{"compound": "monoclinic CrS", "space_group": "C2/c, monoclinic", "method": "optB88-vdW", "unit-cell volume [Å³]": 123.2, "number of atoms in the cell": 8}
{"compound": "La2Pd4AlSn3", "space_group": "P-4m2", "method": "DFT (r2SCAN)", "unit-cell volume [Å³]": 220.1, "number of atoms in the cell": 10, "volume per atom [Å³]": 22.01}
{"compound": "rock-salt YbS", "space_group": "Fm-3m", "method": "DFT (r2SCAN)", "unit-cell volume [Å³]": 171.7, "number of formula units Z": 4, "volume per atom [Å³]": 21.46}
{"compound": "hexagonal AsCoFe", "space_group": "P-62m, hexagonal", "method": "DFT (r2SCAN)", "unit-cell volume (Z = 3) [Å³]": 112.1}
{"compound": "4H-Se2Sn", "method": "r2SCAN+D3(BJ)", "unit-cell volume (6 atoms) [Å³]": 157.7, "volume per atom [Å³]": 26.28}
{"compound": "1T-HfSe2", "space_group": "P-3m1, trigonal", "method": "PBE+D3(BJ)", "unit-cell volume [Å³]": 72.92, "number of formula units Z": 1, "volume per atom [Å³]": 24.31}
{"compound": "monoclinic CrHfTa2W2", "space_group": "C2/m, monoclinic", "method": "DFT (PBEsol)", "unit-cell volume [Å³]": 201.5, "number of formula units Z": 2}
{"compound": "orthorhombic GeNbV4", "space_group": "Cmmm, orthorhombic", "method": "DFT (r2SCAN)", "unit-cell volume (12 atoms) [Å³]": 171.4, "volume per atom [Å³]": 14.28}
{"compound": "Ca3Al2P4", "space_group": "C2/c", "method": "DFT (r2SCAN)", "unit-cell volume (Z = 4) [Å³]": 799.6}
{"compound": "monoclinic SiSn", "space_group": "Cm, monoclinic", "method": "DFT (PBE)", "unit-cell volume [Å³]": 554.5, "number of formula units Z": 10, "volume per atom [Å³]": 27.73}
{"compound": "monoclinic GeO8Si3", "space_group": "C2/m, monoclinic", "method": "optB88-vdW", "unit-cell volume [Å³]": 202.4, "number of formula units Z": 2}
{"compound": "cubic CaCl6Cs2Sr", "space_group": "Fm-3m, cubic", "method": "BEEF-vdW", "unit-cell volume [Å³]": 1437, "number of formula units Z": 4}